Th2ScH6 (space group I4/mmm) by r²SCAN+rVV10 => conventional cell volume 216.4 Å³, number of atoms in the cell 18
Hf3Zr3As3P2N (space group Cm) by HSE06 hybrid DFT => cell volume (Z = 2) 426.8 Å³, volume per atom 17.78 Å³
Sn3As2Se6 (space group P-3) by r2SCAN meta-GGA => unit cell volume 313.7 Å³, number of formula units Z 1, volume per atom 28.52 Å³
InGaAs2 (space group R-3m) by DFT (PBE) => cell volume V (hexagonal axes) 259.3 Å³, number of formula units Z 3
In2PuO6 (space group P4_2/mnm) by r²SCAN+U => cell volume V (18 atoms) 241.7 Å³
Ti2Sn (space group Pnma) by r2SCAN meta-GGA => volume of the conventional unit cell 221.5 Å³, number of formula units Z 4
Ba2BiH (space group P4/nmm) by r²SCANh => cell volume V 265.3 Å³, number of formula units Z 2
CuAlSiO4 (space group Imma) by r2SCAN meta-GGA => cell volume V (28 atoms) 257.5 Å³, volume per atom 9.196 Å³
La4P2Cl3 (space group P-3m1) by r²SCAN+rVV10 => unit-cell volume 250.1 Å³, number of formula units Z 1
Cu6Zn (space group R-3) by r2SCAN meta-GGA => unit-cell volume (hexagonal axes) 245.9 Å³, number of atoms in the cell 21
AcPdH3 (space group Pm-3m) by r2SCAN meta-GGA => unit cell volume 61.45 Å³, number of formula units Z 1
MnAg2Au9 (space group P4/mmm) by r2SCAN meta-GGA => volume of the conventional unit cell (Z = 1) 207.6 Å³
rock salt gallium monophosphide (space group Fm-3m) by DFT (PBEsol) => cell volume V 131.8 Å³, number of formula units Z 4
sodium tetrahydroaluminate (space group P4_2/nmc) by MACE-MPA-0 (machine-learned potential) => unit cell volume 156.1 Å³, number of atoms in the cell 12
ZrTi5N6 (space group C2/m) by AM05 => unit cell volume 234.9 Å³, number of atoms in the cell 24
Pb3Cd2Se5 (space group C2/m) by MACE-MPA-0 (machine-learned potential) => unit cell volume 552.0 Å³, number of formula units Z 2
Al3InP4 (space group P-43m) by SevenNet-l3i5 (machine-learned potential) => conventional cell volume (8 atoms) 177.2 Å³
TiTa2W5Hg (space group P4/nmm) by r2SCAN meta-GGA => unit cell volume 303.8 Å³, number of formula units Z 2
CaHf3C2N2 (space group R-3m) by r2SCAN meta-GGA => volume of the conventional unit cell (hexagonal axes, Z = 6) 612.0 Å³
tantalum monophosphide (space group I4_1md) by MACE-MPA-0 (machine-learned potential) => volume of the conventional unit cell (8 atoms) 124.0 Å³
PtIrNi2Al4 (space group Pmm2) by BLYP => unit cell volume 111.0 Å³, number of atoms in the cell 8
ThSc3 (space group Pm-3m) by r²SCAN+rVV10 => unit cell volume 105.4 Å³, number of atoms in the cell 4
TeMoO6 (space group P4/mmm) by MACE-MPA-0 (machine-learned potential) => volume of the conventional unit cell (8 atoms) 112.5 Å³
La3Tl2Ga (space group P-3m1) by r2SCAN meta-GGA => unit cell volume 179.9 Å³, number of formula units Z 1